DFT results

formula, symmetry, method, r²SCAN adsorption energy of O [eV], r²SCAN adsorption energy of C [eV], E_ads(C) − E_ads(O) (r2SCAN) [eV]
(111) AsRh2 surface, Fm-3m, r2SCAN, 1.90, 3.91, 2.002